Formula; Space group; System; Method; Result
KCrSe2; R-3m, #166; -; r2SCAN+rVV10; B_0 52 GPa
MoReSe4; Pmmn, #59; nanosheet, 2 layers; r2SCAN+D3(BJ); cleavage energy E_cl 0.49 J/m²
Al5P3Bi2; R3m, #160; -; PET-OMat-S (machine-learned potential); average volume per atom 25.2 Å³/atom
HfAu6Zn6; P6/mmm, #191; -; DFT-r2SCAN; "plasma frequency 3.90 eV; √⟨v_F²⟩ 6.65 ×10⁵ m/s; ρλ 24.4 ×10⁻¹⁶ Ω m²; minimum plasma energy ħω_p 3.38 eV; ħω_p (max) 4.77 eV; resistivity scaling figure of merit ρλ for the best axis 16.7 ×10⁻¹⁶ Ω m²"